First-principles data

formula  space group  case  functional  remark  result
CeMoO₄Cl  Pc, #7  -  PBE+D3  -  enthalpy of formation -2.49 eV atom⁻¹
Rb2TeSe4  C2/m  (110) surface  r2SCAN+rVV10  -  surface energy γ 0.26 J/m2
MgHfN2  R-3m  -  DFT (PBEsol)  -  lowest optical-branch frequency at the BZ center (negative for an imaginary mode) 163.5 cm^-1; isotropic average of the lattice thermal conductivity tensor at 300 K 20.30 W/(m·K); lattice thermal conductivity κ⊥ (normal to c) at 300 K 23.45 W/(m·K); lattice thermal conductivity in the c direction at 300 K 14.01 W/(m·K); isotropic average of the lattice thermal conductivity tensor at 300 K in the absence of isotopic disorder 20.69 W/(m·K)
largely disordered Ba3Be on amorphous Al2O3 with 4.5 O/nm² between them  -  -  DFT (r2SCAN)  a learned potential made the glass  work function of the metal surface exposed by separating the interface 2.443 eV